DFT results

Calculations on LuAl3C3 (P63/mmc) (temperature: 300, doping: 20) with r2SCAN with spin-orbit coupling yield an electron m*_cond at n = 10²⁰ cm⁻³ and 300 K of 0.32 m₀, a doping-optimized n-type power factor at room temperature for a 10 fs scattering time of 10.6 μW/(cm K²), a doping-optimised n-type power factor along the most favourable axis at room temperature for a 10 fs scattering time of 13.4 μW/(cm K²), an inertial (conductivity) effective mass at room temperature with 10²⁰ holes/cm³ of 0.42 m₀, a maximum p-type power factor at room temperature (τ = 10 fs) of 4.2 μW/(cm K²) and a peak thermoelectric power factor (PF) for holes along the most favourable axis at room temperature with a constant relaxation time of 10 fs of 9.6 μW/(cm K²).